According to LDA, Al5P2As2Sb in R3m, rhombohedral has a frequency of the lowest Γ-point optical mode (negative values denote imaginary frequencies) of 43.76 cm^-1.